Q: What does DFT-r2SCAN give for monoclinic LaFeC in C2/m, monoclinic?
A: The average spin moment m_s per Fe site including the moments it induces is 1.24 Bohr magnetons.

Q: What does r2SCAN+rVV10 give for hexagonal TcOF₄ in P6₃/m, hexagonal?
A: The average spin moment m_s per Tc site including the moments it induces is 1 Bohr magnetons.

Q: What does DFT-r2SCAN give for monoclinic CaIrVO₆ in C2/c, monoclinic?
A: The average spin moment m_s per Ir site including the moments it induces is 2 Bohr magnetons.

Q: What does r2SCAN+U give for tetragonal MnHfSnO₆ in P4₂nm, tetragonal?
A: The average spin moment m_s per Mn site including the moments it induces is 3 Bohr magnetons.

Q: What does DFT-r2SCAN give for pyrite iridium dioxide?
A: The average spin moment m_s per Ir site including the moments it induces is 0.62 Bohr magnetons.

Q: What does DFT-r2SCAN give for tetragonal Rb₂AgCuCl₆ in I4/mmm, tetragonal?
A: The average spin moment m_s per Cu site including the moments it induces is 0.26 Bohr magnetons.

Q: What does DFT-r2SCAN give for hexagonal InCr₃Se₃ in P6₃/m, hexagonal?
A: The average spin moment m_s per Cr site including the moments it induces is 3.53 Bohr magnetons.

Q: What does r2SCAN+U give for MgCoO3 in P-1?
A: The average spin moment m_s per Co site including the moments it induces is 1 Bohr magnetons.

Task: estimate the DFT-r2SCAN result for tetragonal La₂CoPdN in P4/mmm, tetragonal.
Answer: average spin moment m_s per Co site including the moments it induces 1.15 Bohr magnetons

Task: estimate the DFT-r2SCAN result for tetragonal AgPtF₄ in I4/mcm, tetragonal.
Answer: average spin moment m_s per Pt site including the moments it induces 1 Bohr magnetons

Q: What does DFT-r2SCAN give for double perovskite Sr₂ErRuO₆?
A: The average spin moment m_s per Ru site including the moments it induces is 2.91 Bohr magnetons.

Task: estimate the DFT-r2SCAN result for hexagonal NH₄VBr₃ in P6₃, hexagonal.
Answer: average spin moment m_s per V site including the moments it induces 2.9 Bohr magnetons

Q: What does DFT-r2SCAN give for monoclinic K₃Sr₂RuO₆ in C2/m, monoclinic?
A: The average spin moment m_s per Ru site including the moments it induces is 3 Bohr magnetons.

Task: estimate the r2SCAN+U result for rhombohedral AcMo₃(BO₃)₄ in R32, rhombohedral.
Answer: average spin moment m_s per Mo site including the moments it induces 3 Bohr magnetons

Task: estimate the r2SCAN+rVV10 result for C16H14MnN8 in P21/c.
Answer: average spin moment m_s per Mn site including the moments it induces 5 Bohr magnetons

Task: estimate the DFT-r2SCAN result for monoclinic C₂H₈MnN₁₀ in P2₁, monoclinic.
Answer: average spin moment m_s per Mn site including the moments it induces 4.93 Bohr magnetons

Q: What does DFT-r2SCAN give for trigonal TiVGeN in P3̄m1, trigonal (remark: With all its spins parallel, the crystal lies 9.7 meV per spin above this order in r2SCAN, which is far less than in the model. So its spins don't follow the model, and none of these values can be relied on)?
A: The average spin moment m_s per V site including the moments it induces is 0.94 Bohr magnetons.

Q: What does r2SCAN+U give for triclinic BaFeCr₂O₈ in P1̄, triclinic?
A: The average spin moment m_s per Fe site including the moments it induces is 4 Bohr magnetons.

Task: estimate the DFT-r2SCAN result for orthorhombic YMg₂Co in Cmcm, orthorhombic.
Answer: average spin moment m_s per Co site including the moments it induces 0.91 Bohr magnetons

Task: estimate the DFT-r2SCAN result for NbWMn4 in F-43m (remark: With all its spins parallel, the crystal lies 90 meV per spin above this order in r2SCAN, which is far less than in the model. So its spins don't follow the model, and none of these values can be relied on).
Answer: average spin moment m_s per Mn site including the moments it induces 2.7 Bohr magnetons

Task: estimate the DFT-r2SCAN result for hexagonal K₃ReF₈ in P6₃mc, hexagonal.
Answer: average spin moment m_s per Re site including the moments it induces 2 Bohr magnetons

Task: estimate the r2SCAN+U result for Ra2VSi2O8 in P4bm.
Answer: average spin moment m_s per V site including the moments it induces 1 Bohr magnetons

Task: estimate the r2SCAN+rVV10 result for C12H32Br2CoO10 in P-1.
Answer: average spin moment m_s per Co site including the moments it induces 3 Bohr magnetons

Task: estimate the r2SCAN+U result for Na2Fe(SO4)F3 in P21/m.
Answer: average spin moment m_s per Fe site including the moments it induces 5 Bohr magnetons

Task: estimate the DFT-r2SCAN result for orthorhombic Ti₂Mn₂Ir₂GaAl in C222, orthorhombic.
Answer: average spin moment m_s per Mn site including the moments it induces 3.99 Bohr magnetons

Q: What does r2SCAN+U give for triclinic Tl₂InVF₆ in P1̄, triclinic?
A: The average spin moment m_s per V site including the moments it induces is 2 Bohr magnetons.

Q: What does r2SCAN+U give for orthorhombic CrSbO₄ (chromium antimonate) in Cmmm, orthorhombic?
A: The average spin moment m_s per Cr site including the moments it induces is 3 Bohr magnetons.

Q: What does DFT-r2SCAN give for pyrochlore Tm₂Ru₂O₇?
A: The average spin moment m_s per Ru site including the moments it induces is 1.87 Bohr magnetons.

Task: estimate the r2SCAN+U result for tetragonal Ca₂CrTaO₆ in I4/m, tetragonal.
Answer: average spin moment m_s per Cr site including the moments it induces 3 Bohr magnetons

Q: What does DFT-r2SCAN give for cubic Ni₆PtSb in Fm3̄m, cubic?
A: The average spin moment m_s per Ni site including the moments it induces is 0.56 Bohr magnetons and the average spin moment m_s per Pt site including the moments it induces is 0.25 Bohr magnetons.

Task: estimate the r2SCAN+rVV10 result for monoclinic RbCrP₂Se₆S in C2, monoclinic.
Answer: average spin moment m_s per Cr site including the moments it induces 3 Bohr magnetons

Q: What does DFT-r2SCAN give for orthorhombic CaCoHf₂N₄ in Cmcm, orthorhombic?
A: The average spin moment m_s per Co site including the moments it induces is 2.53 Bohr magnetons.